Simulation summary

crystal & symmetry & functional & result \\
\hline
Mn2P2S7 & C2 & r²SCAN & largest magnetic moment from the spin density integrated over an atomic sphere 4.17 μ_B; min E(other magnetic orders) − min E(altermagnetic orders) -7.8 meV per magnetic atom \\
Sr$_2$NpN$_3$ & Cmc2$_1$, #36 & r²SCAN & largest magnetic moment from the spin density integrated over an atomic sphere 1.76 μ_B; min E(other magnetic orders) − min E(altermagnetic orders) -21 meV per magnetic atom \\
Sr3Ti2VO8 & P-3m1 & r2SCAN+U & largest magnetic moment from the spin density integrated over an atomic sphere 2.09 μ_B \\
Sr$_2$YCu$_3$O$_6$ & P4/mmm, #123 & r2SCAN+U & largest magnetic moment from the spin density integrated over an atomic sphere 0.59 μ_B \\
SrVRuAs$_2$ & I$\bar{4}$m2, #119 & r²SCAN & largest magnetic moment from the spin density integrated over an atomic sphere 1.36 μ_B \\
K$_3$CrS$_3$ & C2/m, #12 & r2SCAN+rVV10 & largest magnetic moment from the spin density integrated over an atomic sphere 2.58 μ_B \\
Cs$_2$NpBr$_6$ & Fm$\bar{3}$m, #225 & r2SCAN+U & largest magnetic moment from the spin density integrated over an atomic sphere 2.98 μ_B \\
V$_6$FeGe & Pm$\bar{3}$, #200 & r²SCAN & largest magnetic moment from the spin density integrated over an atomic sphere 1.79 μ_B \\